Computed values

RbPbCO3F (space group P-6m2, no. 187), wavelength: 1064 by crystal optics for second-harmonic generation (r²SCAN's bands, shifted to HSE06's gap) => 1064 nm birefringence 0.129, shortest phase-matching SHG output wavelength 312 nm